Calculated properties

At the r2SCAN+rVV10 level, HgZnPo2 [#122] shows a formation enthalpy of -0.14 eV atom⁻¹.
At the r2SCAN+rVV10 level, Rb2TlAsI6 [#148] shows a crystal density of 4.68 g/cm^3 and a cohesive energy of the solid of 2.47 eV atom⁻¹.
According to HSE06 with charge correction, and PBE+U band edges corrected to HSE06, the phosphorus–beryllium defect pair in the Al6Ga30N36 lattice has a defect level position above Ev of 1.339 eV and a luminescence photon energy of 1.85 eV.
According to r2SCAN+rVV10, SrThI6 [#163] has a V/N of 45.7 Å³ per atom.
At the DFT-r2SCAN level, LiPd2Ag2 [#166] shows an electrical resistivity due to phonon scattering at room temperature along the least resistive direction of 2.95 micro-ohm cm, an electrical resistivity anisotropy ratio (max/min) of 2.90, a phonon contribution to the resistivity at 77 K (Ziman formula, r2SCAN meta-GGA) of 0.64 micro-ohm cm, a temperature coefficient of the phonon-limited resistivity at room temperature in r2SCAN of 0.36 % per K, a Drude mean free time of electrons at room temperature from the r2SCAN functional of 33.2 fs and a ħω_p (r²SCAN) of 6.25 eV.
According to r2SCAN+rVV10, AcPtSb [#194] has a crystal density of 11.16 g/cm^3, a cohesive energy of the solid of 5.56 eV atom⁻¹ and a D(EF) of 0.195 per eV per atom.
According to DFT-r2SCAN, ScZrSi2 [#38] has a crystal density of 4.48 g/cm^3, a decomposition energy ΔEd (compound minus competing phases) of 11 meV atom⁻¹, a cohesive energy of the solid of 5.68 eV atom⁻¹ and a D(EF) of 0.38 per eV per atom.
At the HSE06+D3 level, LaOSe [#64] shows a calculated direct band gap of 2.33 eV, a crystal density of 6.47 g/cm^3 and a decomposition energy ΔEd (compound minus competing phases) of 8 meV atom⁻¹.
At the rev-vdW-DF2 level, an isolated sheet of ZrSnTe4 [#10] (layer count 1) shows a cleaving energy of 0.34 J m-2.
According to DFT-r2SCAN, Th3ScPb3Bi [#160] has a V/N of 32.4 Å³ per atom.
According to DFT-r2SCAN, K2CrO4 [Pnma] (remark: without LO-TO splitting) has a maximum zone-center phonon frequency (no LO-TO splitting) of 976 1/cm.
According to derived from harmonic phonons (r2SCAN, with PBEsol's Born charges), Cu2OF2 [#15] has a volumetric lattice heat capacity CV/V at 298 K from r2SCAN harmonic phonons of 3.08 MJ/(m³·K).